Computed values

r²SCAN+rVV10 run on RbP4N7 [Pnma] finished: density = 3.59 g/cm³, energy above competing phases = -45 meV/atom, cohesive energy = 4.75 eV/atom
DFT-r2SCAN run on Ni2UO6 [P312] finished: density = 7.84 g/cm³, energy above competing phases = 53 meV/atom, cohesive energy = 5.52 eV/atom
DFT-r2SCAN run on Mg2RuH6 [C2/m] finished: density = 3.56 g/cm³, cohesive energy = 3.04 eV/atom
DFT-r2SCAN run on beta-Li3PS4 finished: density = 1.84 g/cm³, energy above competing phases = 21 meV/atom, cohesive energy = 3.55 eV/atom
r²SCAN+U run on CsK2MoF6 [F-43m] finished: density = 3.68 g/cm³
DFT-r2SCAN run on TiGe2O6 [Pbcn, no. 60] finished: density = 5.62 g/cm³, energy above competing phases = 30 meV/atom, cohesive energy = 5.57 eV/atom
DFT-r2SCAN run on Ca5Ti2N10 [I4/mmm] finished: density = 3.15 g/cm³, cohesive energy = 5.04 eV/atom, states at Fermi level = 0.06 per eV per atom
DFT-r2SCAN run on NaCrMo3N5 [R3m] finished: density = 7.10 g/cm³, energy above competing phases = -3 meV/atom, cohesive energy = 5.17 eV/atom, states at Fermi level = 0.28 per eV per atom
r²SCAN+U+rVV10 run on CaCrTeO6 [C2] finished: density = 4.70 g/cm³, energy above competing phases = 19 meV/atom
DFT-r2SCAN run on RuMnF6 [R-3, no. 148] finished: density = 4.34 g/cm³, energy above competing phases = -18 meV/atom, cohesive energy = 4.22 eV/atom
DFT-r2SCAN run on LiMoCrAl5 [P4/mmm] finished: density = 4.09 g/cm³, cohesive energy = 3.78 eV/atom, states at Fermi level = 0.296 per eV per atom
r²SCAN+rVV10 run on tetragonal Na3SbS4 [P-421c, no. 114] finished: density = 2.92 g/cm³, energy above competing phases = -20 meV/atom, cohesive energy = 3.26 eV/atom
r²SCAN+U run on CoInO3 [R3c], no spin finished: density = 7.24 g/cm³
DFT-r2SCAN run on CsFeCr4Se8 [C2/m] finished: density = 5.46 g/cm³, cohesive energy = 3.68 eV/atom, states at Fermi level = 0.079 per eV per atom
DFT-r2SCAN run on Ni3Ir5Al3Si5 [P1] finished: density = 11.00 g/cm³, cohesive energy = 5.93 eV/atom, states at Fermi level = 0.07 per eV per atom
r²SCAN+D4 run on GaTeI [Pnnm, no. 58] finished: density = 5.06 g/cm³, energy above competing phases = -29 meV/atom; vs measured: GaTeI (phase not stated): density = 4.75 g/cm³